First-principles data

We ran r2SCAN on the (110) surface of Ti5CuSb2 in I4/mcm (ending in half a plane of Ti2Sb2 over 2 Ti) and found that its E_surf is 1.35 J/m².

We ran MS2 on KAlSe2 in I-42d and found that its effective mass of electrons is 0.28 m_e.

When TlBCl4 in P-421c is calculated with r2SCAN shifted to the HSE06 gap + spin-orbit coupling, the photon energy hν at the 1 per micron onset of direct absorption is 5.30 eV, the computed onset energy in excess of the band gap Eg is 0.06 eV, the photon energy hν at the 10 per micron onset of direct absorption is 5.40 eV, the direct contribution to the absorption coefficient at 589 nm is 0.00 per μm and the ideal solar conversion efficiency of a 0.5 micron thick PV cell without phonon-assisted absorption is 0.0 %.

When LaPd2In5 in Immm is calculated with r2SCAN, the L* value is 83, the colour parameter a* is -1, the yellowness (b*) is 3 and the CIELAB chroma C* is 3.

When CaGe2VO7 in C2 is calculated with r2SCAN+U and HSE06, the stiffness coefficient c46 is 19.9 GPa.

When CdGa2O2 in Cmc2_1 is calculated with r2SCAN, the mean atomic volume is 19.7 Å³ per atom.

When HoMnO3 in P63cm is calculated with r2SCAN, the unit cell dimension a is 6.081 Å and the unit-cell parameter c is 11.406 Å. Measurements on it find a = 6.136, c = 11.42 Å (hexagonal, LuMnO3 type, 298 K, cooled from 1100 °C, X-ray diffraction).

When Cd2SeTe in P3m1 (+1% biaxial strain in the (11-20) plane) is calculated with HSE06, the mean atomic volume is 32.4 Å³ per atom.

We ran r2SCAN on Sc5MgAg3 in P6_3/mcm and found that its net magnetic moment μ is 0.08 μB/atom.

We ran r2SCAN on Y2RhCuAl4 in Amm2 and found that its average Bader charge of Y is 1.61 e, its average Bader charge of Rh is -3.76 e, its average Bader charge of Cu is -2.53 e and its average Bader charge of Al is 0.77 e.

We ran r2SCAN on Co5Pt3Ge4 in Pm and found that its N(E) within ~0.4 eV of EF is 0.486 states/eV per atom, its spin polarisation near the Fermi level is -24.84 % and its maximum local spin moment is 1.608 Bohr magnetons.

When GaHfZr2N4 in P2/m is calculated with r2SCAN, the Debye temperature derived from elastic moduli is 552.6 K.